{"compound": "As2Te0.333Se2.667", "space_group": "C2/m", "system": "random substitutional alloy", "method": "HSE06 hybrid DFT", "conduction band edge near k = (0.62, 0, −0.49) relative to the VBM [eV]": 1.02, "conduction band edge near k = (0.26, 0, −0.47) relative to the VBM [eV]": 1.04, "conduction band edge near k = (0.03, 0, 0.31) relative to the VBM [eV]": 1.05, "bandgap to the lowest conduction state at the zone-edge wave vector (1, 0, 0) [eV]": 1.21}
{"compound": "Ti0.975Ce0.025O2", "space_group": "Pbca", "system": "random alloy", "method": "HSE06 hybrid DFT", "conduction band edge near k = (0.32, 0.04, 0) relative to the VBM [eV]": 4.07, "conduction band edge near k = (0.47, 0.05, 0) relative to the VBM [eV]": 4.15, "conduction band edge near k = (0.44, 0.46, 0) relative to the VBM [eV]": 4.19}
{"compound": "Bi2O2Te0.375Se0.625", "space_group": "I4/mmm", "system": "random alloy", "method": "HSE06 hybrid DFT", "bandgap to the lowest conduction state at the zone-edge wave vector (0.5, 0.5, 0) [eV]": 1.14}
{"compound": "ZnSn0.625Ge0.375P2", "space_group": "I-42d", "system": "random substitutional alloy", "method": "HSE06 hybrid DFT", "bandgap to the lowest conduction state at the zone-edge wave vector (0.5, 0.5, 0) [eV]": 1.87, "conduction band edge near k = (0.14, 0, 1) relative to the VBM [eV]": 1.90, "conduction band edge near k = (0, 0, 0.66) relative to the VBM [eV]": 2.09}
{"compound": "Pb0.743Ge0.257Te", "space_group": "Fm-3m", "system": "random substitutional alloy", "method": "HSE06 hybrid DFT", "remark": "The cell didn't keep the structure that is given, since the atoms of one kind of site moved 0.10 Å together, so its values are those of a distorted form", "conduction band edge near k = (0.47, 0.47, 0.33) relative to the VBM [eV]": 1.39}
{"compound": "CuIn0.1Al0.9Te2", "space_group": "I-42d", "system": "random alloy", "method": "HSE06 hybrid DFT", "bandgap to the lowest conduction state at the zone-edge wave vector (0.5, 0.5, 0) [eV]": 2.24, "conduction band edge near k = (0.06, 0, 1) relative to the VBM [eV]": 2.38}